Computed values

We ran r2SCAN on CsSb₂O₈P [C2/m] and found that its elastic constant (C11) is 190 GPa, its elastic constant (C12) is 44.1 GPa, its elastic constant (C13) is 26.0 GPa, its elastic constant (C22) is 165 GPa, its elastic constant (C23) is 35.6 GPa and its elastic constant (C33) is 194 GPa.
When C₂H₆O₂ [P2₁2₁2₁] is calculated with r2SCAN+rVV10, the elastic constant (C11) is 18.7 GPa, the elastic constant (C12) is 6.1 GPa, the elastic constant (C13) is 13.5 GPa, the elastic constant (C22) is 22.3 GPa, the elastic constant (C23) is 5.0 GPa and the elastic constant (C33) is 31.9 GPa.
We ran r2SCAN on Sc₆SiP₂Se₃ [C2/m] and found that its elastic constant (C46) is -7.5 GPa.
We ran r2SCAN on CrSr₃N₄ [Pmn2₁] (remark: elastically unstable) and found that its elastic constant (C11) is 100 GPa, its elastic constant (C12) is 84.8 GPa, its elastic constant (C13) is 59.0 GPa, its elastic constant (C22) is 120 GPa, its elastic constant (C23) is 60.7 GPa and its elastic constant (C33) is 95.7 GPa.
We ran r2SCAN on Au₂CuPtBa₆ [R3] and found that its elastic constant (C11) is 31.0 GPa, its elastic constant (C12) is 14.9 GPa, its elastic constant (C13) is 16.2 GPa, its elastic constant (C33) is 33.1 GPa, its elastic constant (C44) is 11.2 GPa and its elastic constant (C14) is -0.9 GPa.
When C₇H₆Cl₂N₂S [P-1] is calculated with r2SCAN+rVV10, the elastic constant (C44) is 6.1 GPa, the elastic constant (C55) is 16.8 GPa, the elastic constant (C66) is 7.7 GPa, the elastic constant (C14) is -0.7 GPa, the elastic constant (C15) is -8.3 GPa and the elastic constant (C16) is 3.5 GPa.
We ran r2SCAN on ZrBeSi [P63/mmc] and found that its elastic constant (C11) is 316 GPa, its elastic constant (C12) is 67.9 GPa, its elastic constant (C13) is 74.1 GPa, its elastic constant (C33) is 244 GPa and its elastic constant (C44) is 139 GPa.
We ran r2SCAN+rVV10 on C14H12MnN2O4S [P-1] and found that its elastic constant (C24) is 0.7 GPa, its elastic constant (C25) is 0.2 GPa, its elastic constant (C26) is 0.4 GPa, its elastic constant (C34) is 3.4 GPa, its elastic constant (C35) is -1.8 GPa and its elastic constant (C36) is 1.3 GPa.
When CuLa₂N [Cmcm] is calculated with r2SCAN, the elastic constant (C11) is 110 GPa, the elastic constant (C12) is 55.7 GPa, the elastic constant (C13) is 46.1 GPa, the elastic constant (C22) is 107 GPa, the elastic constant (C23) is 61.8 GPa and the elastic constant (C33) is 121 GPa.
When Cu₂YLaGe₂ [P-3m1] is calculated with r2SCAN, the elastic constant (C11) is 191 GPa, the elastic constant (C12) is 51.6 GPa, the elastic constant (C13) is 57.4 GPa, the elastic constant (C33) is 115 GPa, the elastic constant (C44) is 56.6 GPa and the elastic constant (C14) is 7.9 GPa.
When LaBe3P3 [Pnma] is calculated with r2SCAN, the elastic constant (C11) is 179 GPa, the elastic constant (C12) is 29.2 GPa, the elastic constant (C13) is 39.4 GPa, the elastic constant (C22) is 213 GPa, the elastic constant (C23) is 58.5 GPa and the elastic constant (C33) is 156 GPa.
We ran r2SCAN on CsAuSe₂O₈ [C2/m] and found that its elastic constant (C11) is 25.9 GPa, its elastic constant (C12) is 16.7 GPa, its elastic constant (C13) is 9.2 GPa, its elastic constant (C22) is 124 GPa, its elastic constant (C23) is 12.9 GPa and its elastic constant (C33) is 31.4 GPa.
We ran r2SCAN on InAg₆Ba₂ [P-3m1] and found that its elastic constant (C11) is 62.1 GPa, its elastic constant (C12) is 39.9 GPa, its elastic constant (C13) is 43.9 GPa, its elastic constant (C33) is 72.3 GPa, its elastic constant (C44) is 23.0 GPa and its elastic constant (C14) is 6.9 GPa.
We ran r2SCAN on La4PtAu3 [Pmm2] and found that its elastic constant (C11) is 95.0 GPa, its elastic constant (C12) is 60.2 GPa, its elastic constant (C13) is 57.1 GPa, its elastic constant (C22) is 101 GPa, its elastic constant (C23) is 68.8 GPa and its elastic constant (C33) is 104 GPa.
We ran r2SCAN on MoSb₂Se [P2₁/c] and found that its elastic constant (C44) is 21.2 GPa, its elastic constant (C55) is 19.0 GPa, its elastic constant (C66) is 45.3 GPa, its elastic constant (C15) is -4.1 GPa, its elastic constant (C25) is -4.7 GPa and its elastic constant (C35) is -2.6 GPa.
We ran r2SCAN on Pb₃NiY₅ [P6₃/mcm] and found that its elastic constant (C11) is 129 GPa, its elastic constant (C12) is 46.3 GPa, its elastic constant (C13) is 36.2 GPa, its elastic constant (C33) is 85.8 GPa and its elastic constant (C44) is 35.1 GPa.